DFT results

With r2SCAN+rVV10 and r2SCAN, we obtain for H5As3O10 (P-1) a mean ε∞ of 2.92.
Calculations on SbB3O6 (C2) with r²SCAN yield a mean ε∞ of 3.20, an average static dielectric constant of 9.5, a mean energy ⟨ħω⟩ of the polar phonon modes of 70 meV and a ⟨ħω_ph⟩ of 76 meV.